Calculated properties

FeCSi (C2/m) by MACE-MPA-0 (machine-learned potential) (remark: not the ground state; doubtful: it relaxed to a cell whose proportions differ from the given one's by over 8%) -> unit cell volume (Z = 4) 111.7 Å³
Cu2TlAlSe2S2 (#1) by DFT-PBEsol -> unit cell volume 171.2 Å³, number of atoms in the cell 8
Hf2Mn (Fd-3m) by DFT-r2SCAN -> unit cell volume (96 atoms) 1838 Å³
YGa3N4 (#12) by PET-OMat-S (machine-learned potential) -> unit cell volume (Z = 2) 182.9 Å³
Ba3Hf3As2P4 (#2) by DFT-HSE06 -> unit cell volume (Z = 1) 302.0 Å³
Na2HfMoO6 (#146) by DFT-PBEsol -> unit cell volume (hexagonal axes) 359.3 Å³, number of atoms in the cell 30
Pb2HfNbO6 (#225) by SCAN -> unit cell volume (40 atoms) 546.4 Å³, volume per atom 13.66 Å³
Rh2FeAl (#225) by DFT-r2SCAN -> unit cell volume (Z = 4) 213.1 Å³
pyrophanite (MnTiO3) by DFT-r2SCAN -> unit cell volume (hexagonal axes) 322.2 Å³, number of formula units Z 6, volume per atom 10.74 Å³
ThPS (#129) by r2SCAN+rVV10 -> unit cell volume 128.3 Å³, number of atoms in the cell 6
Tl4NpTe4 (#12) by r2SCAN+rVV10 -> unit cell volume 634.5 Å³, number of formula units Z 2, volume per atom 35.25 Å³
CaOsS3 (Pnma) by MACE-MPA-0 (machine-learned potential) -> unit cell volume (Z = 4) 370.9 Å³, volume per atom 18.55 Å³
YNi2Si2 (I4/mmm) by DFT-PBEsol -> unit cell volume (10 atoms) 145.9 Å³
LaLuF6 (P2/m) by SevenNet-l3i5 (machine-learned potential) -> unit cell volume (8 atoms) 127.1 Å³
Mo2SeTe3 (#156) by PBE+D3(BJ) -> unit cell volume (6 atoms) 137.7 Å³
Ca2IrPt3Si4 (P-4m2) by DFT-r2SCAN -> unit cell volume (Z = 1) 170.3 Å³